trigonal Mg3SeTe2 (P-3m1) by PBEsol → θD from elastic constants 315.0 K, hole conductivity effective mass (directional harmonic mean) 0.316 m_0